Computed values

r2SCAN gives SnInIr2Mg4 in P-6m2 a g(EF) of 0.58 per eV per atom.